Calculated properties

Q: What does mBJ give for Sn3N4 (space group R-3m)?
A: The mean electron mass is 0.13 electron masses.

Q: What does r²SCAN give for Cu₃Se₂O₆Cl₂ (space group P-1, No. 2)?
A: The mean electron mass is 8.50 electron masses.

Q: What does r²SCAN+rVV10 give for In₅AgSe₈ (space group P-42m, No. 111)?
A: The mean electron mass is 0.14 electron masses.

Task: estimate the r²SCAN+rVV10 result for RhSe6Cl3 (space group R-3c).
Answer: mean electron mass 1.40 electron masses

Q: What does r²SCAN give for VCrLi₂S₄ (space group C2/m, No. 12)?
A: The mean electron mass is 3.20 electron masses.

Task: estimate the MS2 result for PbCs₂Cl₂At₂ (space group I4/mmm, No. 139).
Answer: mean electron mass 0.34 electron masses

Q: What does r²SCAN+rVV10 give for Na₂Sn(OH)₆ (sodium hexahydroxostannate(IV)) (space group R-3, No. 148)?
A: The mean electron mass is 0.45 electron masses.

Task: estimate the HSE06 result for Ga₂AlNAs₂ (space group Imm2, No. 44).
Answer: mean electron mass 0.07 electron masses